InPt2Sc2 (P42/mnm, no. 136) by DFT-PBEsol => mass density 10.63 g/cm^3, DOS(EF) 0.59 per eV per atom